First-principles data

According to DFT (r2SCAN), Zr79B13Si8 glass (remark: a learned potential made the glass; this method failed its lab check) has a total thermal conductivity at 300 K of 4.69 W m⁻¹ K⁻¹, an electron thermal conductivity at 300 K of 4.15 W m⁻¹ K⁻¹ and a vibrational contribution to the thermal conductivity at 300 K of 0.55 W m⁻¹ K⁻¹.

According to DFT (r2SCAN), amorphous Ni67Ca16P12W5 (remark: a learned potential made the glass; this method failed its lab check) has a total thermal conductivity at 300 K of 4.57 W m⁻¹ K⁻¹, an electron thermal conductivity at 300 K of 3.99 W m⁻¹ K⁻¹ and a vibrational contribution to the thermal conductivity at 300 K of 0.58 W m⁻¹ K⁻¹.

According to DFT (r2SCAN), amorphous Ni48Zr27P25 (remark: a learned potential made the glass; this method failed its lab check) has a total thermal conductivity at 300 K of 3.70 W m⁻¹ K⁻¹, an electron thermal conductivity at 300 K of 3.09 W m⁻¹ K⁻¹ and a vibrational contribution to the thermal conductivity at 300 K of 0.61 W m⁻¹ K⁻¹.